Simulation summary

Task: estimate the DFT-HSE06 result for cubic ZnS(110)/tetragonal CuAlS$_{2}$(110), lattice match 3 (remark: this method missed its lab check).
Answer: VBO (ZnS relative to CuAlS$_{2}$) -0.83 eV and CBO (ZnS relative to CuAlS$_{2}$) -0.55 eV